Simulation summary

Cu1 La1 Te2 (space group Pnma, orthorhombic); hybrid DFT (HSE06); theoretical bandgap energy: 1.46 eV